Calculated properties

actinium tin bromide Ac$_{2}$SnBr$_{8}$ (space group C2/m) / r2SCAN+rVV10 / energy above hull 60 meV/atom / cohesive energy 4.00 eV/atom / density 5.40 g/cm³ / formation energy with spin-orbit coupling -1.899 eV/atom
cobalt aluminum boride Co$_{10}$AlB$_{3}$ (space group Fm-3m) / DFT-r2SCAN / volume 10 Å³/atom
BaAg8As4 (space group I4/m) / DFT-r2SCAN / mean interband ε2 from 800 to 2500 nm 15
Mg-Pd-Sn compound MgPd$_{6}$Sn (space group P4/mmm) / DFT-r2SCAN / states at the Fermi level 0.73 per eV per atom
NbCr$_{2}$/F-terminated diamond(111) interface / r2SCAN with HSE06 band edges (remark: this method failed its lab check) / electron barrier 0.44 eV / hole barrier 4.85 eV
zirconium iron hydride ZrFeH (space group Pmma) / SOGGA11 / density of states within about 0.4 eV of the Fermi level 0.611 states/eV per atom / spin polarisation near the Fermi level 14.48 % / largest spin moment on one atom 1.133 μB
cesium barium cerium sulfide Cs$_{3}$BaCe$_{2}$S$_{6}$ (space group C2/m) / r2SCAN+rVV10 / net moment 0.1 μB/atom
silver magnesium indium telluride AgMg$_{2}$InTe$_{4}$ (space group I-42m) / r2SCAN with spin–orbit coupling / valence split off energy 0.65 eV / valence spin splitting 0.00 meV / conduction spin splitting 0.00 meV / conduction spin splitting coefficient α 0.07 eV Å